Calculated properties

## MnCoP (Pnma, no. 62), dilute-limit Sn incorporation
r²SCAN results
remark: it replaces P
dissolution energy at saturation: 1.81 eV
solute-induced volume change: 14.4 Å³ per solute atom